Calculated properties

| Formula | Space group | Functional | Result |
|---|---|---|---|
| Pd5TlSe | No. 123 | r2SCAN+rVV10 | conventional cell volume 117.7 Å³; number of formula units Z 1 |
| Na2NbNO6 | R32 | PBEsol | conventional cell volume (hexagonal axes) 430.1 Å³; number of formula units Z 3 |
| Dy2MoO5 | C2/m | r2SCAN | conventional cell volume 421.4 Å³; number of atoms in the cell 32; volume per atom 13.17 Å³ |
| face-centered cubic Co | - | PBE | conventional cell volume 43.84 Å³; number of atoms in the cell 4 |
| PtPdVSi | No. 26 | PBEsol | conventional cell volume 112.6 Å³; number of atoms in the cell 8 |
| RhAsTe | No. 198 | r2SCAN | conventional cell volume 238.8 Å³; number of atoms in the cell 12 |
| LiTlCa2O4 | No. 139 | r2SCAN+rVV10 | conventional cell volume 205.8 Å³; number of formula units Z 2 |
| Ba2LaOsO6 | C2/m | r2SCAN | conventional cell volume 316.2 Å³; number of atoms in the cell 20 |
| Zn2SbAsO7 | No. 12 | SevenNet-l3i5 (machine-learned potential) | conventional cell volume (44 atoms) 586.4 Å³ |
| Ta4NiCo | No. 97 | HSE06 | conventional cell volume (12 atoms) 184.0 Å³ |
| Be2ScN2Cl | No. 187 | SevenNet-l3i5+D3(BJ) (machine-learned potential) | conventional cell volume (6 atoms) 60.71 Å³ |
| Ca2Rh3Ni2B4 | No. 69 | SevenNet-0 (machine-learned potential) | conventional cell volume (44 atoms) 579.6 Å³; volume per atom 13.17 Å³ |
| Na4CdAs2 | No. 166 | HSE06 | conventional cell volume (hexagonal axes) 602.2 Å³; number of atoms in the cell 21; volume per atom 28.68 Å³ |
| CdPd2F6 | No. 18 | r2SCAN | conventional cell volume 252.5 Å³; number of formula units Z 2; volume per atom 14.03 Å³ |
| Ba8AuIn2 | No. 12 | PET-MAD-S 1.6 (machine-learned potential) | conventional cell volume (22 atoms) 964.1 Å³; volume per atom 43.82 Å³ |
| CoV2O6 | No. 5 | r2SCAN+U | conventional cell volume (Z = 2) 297.7 Å³; volume per atom 16.54 Å³ |